MnSi(BO3)2 in R-3
functional: r2SCAN+U
total magnetic moment per formula unit: 0.00 μB